Simulation summary

| Formula | Space group | System | Functional | Result |
|---|---|---|---|---|
| ZnPdTeO6 | #149 | gap: HSE06, wavelength: 589, thickness: 500 | r2SCAN meta-GGA | calculated Kane energy parameter of the lowest vertical band-to-band transition 0.01 eV |
| Ti2O3(C2O4) | #12 | gap: HSE06, wavelength: 589, thickness: 500 | r2SCAN+rVV10 | calculated Kane energy parameter of the lowest vertical band-to-band transition 0.11 eV |
| Rb2Zn2AsP | #187 | - | r2SCAN+rVV10 | calculated Kane energy parameter of the lowest vertical band-to-band transition 3.43 eV |
| K2SnGe2O7 | #15 | gap: HSE06, wavelength: 589, thickness: 500 | r2SCAN meta-GGA | calculated Kane energy parameter of the lowest vertical band-to-band transition 0.77 eV |
| Cu6TaVS8 | #216 | gap: HSE06, wavelength: 589, thickness: 500 | r2SCAN meta-GGA | calculated Kane energy parameter of the lowest vertical band-to-band transition 0.00 eV |
| red lead (Pb3O4) | - | gap: HSE06, wavelength: 589, thickness: 500 | r2SCAN meta-GGA | calculated Kane energy parameter of the lowest vertical band-to-band transition 1.77 eV |
| GeSbTe2I | #164 | - | r2SCAN+D4 | calculated Kane energy parameter of the lowest vertical band-to-band transition 3.01 eV; calculated absorption onset relative to the band gap 0.05 eV |
| Na3Hg6Sn4F23 | #1 | - | r2SCAN meta-GGA | calculated Kane energy parameter of the lowest vertical band-to-band transition 1.48 eV |